Computed values

r2SCAN predicts that the 237Np Mössbauer spectrum of LiNpO2(PO4) (P-1) has a mean isomer shift δ with respect to NpAl2 of -50 mm/s. r2SCAN+rVV10 predicts that the 237Np Mössbauer effect in CsK2Np3S8 (Pc) has a mean isomer shift δ with respect to NpAl2 of -7 mm/s.